r²SCAN+rVV10 gives a neutral missing selenium atom in Mg3ZnSe4 (No. 215) (Se-rich) a unrelaxed formation energy of 4.78 eV and a change of net moment of 0.0 μB.

r²SCAN+rVV10 gives a neutral missing tellurium atom in InSiTe3 (No. 162) (Te-rich) a unrelaxed formation energy of 2.29 eV and a change of net moment of 0.0 μB.

r²SCAN predicts that a neutral F vacancy in IrF4 (P212121) (site 4a at 0.03 0.86 0.74, F-rich) (remark: Another defect let the crystal relax to a form that is 10 meV per atom lower, so the crystal is unstable at 0 K, and these numbers are for the undistorted form) has a unrelaxed formation energy of 3.38 eV and a change of net moment of 1 μB.

r²SCAN gives a neutral O vacancy in Bi5Ru2O12 (C2/m) (site 8j at 0.15 0.25 0.08, O-rich) a unrelaxed formation energy of 3.26 eV and a change of net moment of 0.0 μB.